Within r²SCAN+SOC, RuIr3 [Pm-3m] is found to have a unit cell volume (4 atoms) of 56.11 Å³ and a volume per atom of 14.03 Å³.

Ta<sub>8</sub>Ni<sub>3</sub>Pt [P422] was studied in DFT (r2SCAN), where its unit cell volume equals 191.9 Å³ and its number of atoms in the cell equals 12.

Within DFT (PBE), In<sub>6</sub>Ga<sub>2</sub>Te<sub>7</sub>S [Amm2] is found to have a unit cell volume of 1004 Å³ and a number of formula units Z of 2.

Within DFT (r2SCAN), Ba<sub>5</sub>In [P4/mmm] is found to have a unit cell volume (6 atoms) of 348.1 Å³.

Within DFT (PBEsol), VMo [Fd-3m] is found to have a unit cell volume of 225.4 Å³ and a number of atoms in the cell of 16.

CsNiO<sub>2</sub> [C2/c] was studied in DFT (r2SCAN), where its unit cell volume equals 352.2 Å³ and its number of formula units Z equals 4.

GaAl<sub>4</sub>As<sub>5</sub> [I-4m2] was studied in DFT (LDA), where its unit cell volume equals 448.3 Å³, its number of formula units Z equals 2 and its volume per atom equals 22.42 Å³.

Within DFT (PBEsol), kesterite copper cadmium tin selenide is found to have a unit cell volume (16 atoms) of 384.9 Å³ and a volume per atom of 24.06 Å³.

SnO [P213] was studied in rev-vdW-DF2, where its unit cell volume equals 145.4 Å³, its number of atoms in the cell equals 8 and its volume per atom equals 18.17 Å³.

Zr2TiNbN4 [Pmmm] was studied in DFT (PBEsol), where its unit cell volume (Z = 1) equals 87.27 Å³ and its volume per atom equals 10.91 Å³.

Within DFT (r2SCAN), MnAg<sub>7</sub>O<sub>2</sub> [C2/m] is found to have a unit cell volume of 611.6 Å³ and a number of formula units Z of 4.

Ti<sub>4</sub>FeCd [P4/mmm] was studied in DFT (PBEsol), where its unit cell volume equals 94.07 Å³ and its number of atoms in the cell equals 6.

ordered Sc<sub>0.5</sub>Ga<sub>0.5</sub>N [Imma] was studied in DFT (PBEsol), where its unit cell volume (32 atoms) equals 331.3 Å³ and its volume per atom equals 10.35 Å³.

Within hybrid DFT (HSE06), BaSrCu<sub>2</sub>S<sub>3</sub> [P2<sub>1</sub>] is found to have a unit cell volume (70 atoms) of 1562 Å³.

Within DFT (r2SCAN), CaAlSn [P6<sub>3</sub>/mmc] is found to have a unit cell volume (Z = 4) of 311.2 Å³.

Within DFT (r2SCAN), Tb<sub>2</sub>Tl [Pmmn] is found to have a unit cell volume of 338.5 Å³ and a number of formula units Z of 4.

FeBe8Ge3Si4P16 [I-4] was studied in HSEsol, where its unit cell volume equals 1068 Å³ and its number of atoms in the cell equals 64.

VNb<sub>3</sub>N<sub>4</sub> [R-3m] was studied in DFT (PBE), where its unit cell volume (hexagonal axes, 24 atoms) equals 247.1 Å³.

Within DFT (r2SCAN), Ca2Cu4Ga3Sn [P-4m2] is found to have a unit cell volume (10 atoms) of 182.8 Å³ and a volume per atom of 18.28 Å³.

Within HSE06+D3, CsBHBr<sub>3</sub> [P2<sub>1</sub>/c] is found to have a unit cell volume (24 atoms) of 678.5 Å³.

Mg<sub>3</sub>Mn<sub>2</sub>O<sub>6</sub> [R-3c] was studied in PBE+U, where its unit cell volume (hexagonal axes, Z = 6) equals 700.3 Å³.

Within DFT (PBE), Fe<sub>2</sub>RhCo [Cmcm] is found to have a unit cell volume (Z = 4) of 201.0 Å³ and a volume per atom of 12.56 Å³.

Within MACE-MPA-0 (machine-learned potential), HfTi<sub>2</sub>GeO<sub>8</sub> [P2/m] is found to have a unit cell volume (12 atoms) of 131.3 Å³ and a volume per atom of 10.94 Å³.

Within DFT (r2SCAN), FePtNi2 [Pm] is found to have a unit cell volume of 147.1 Å³ and a number of formula units Z of 3.